Calculated properties

[r2SCAN] Ir1 Ni2 Pt1 (P4/mmm): logarithmic volume derivative of the magnetic moment = 2.78, bulk modulus −V(∂P/∂V) = 251 GPa
[HSE06] Ba2 Cu2 Eu2 O11 Ti2 (P4/mmm): calculated smallest direct gap = 0.16 eV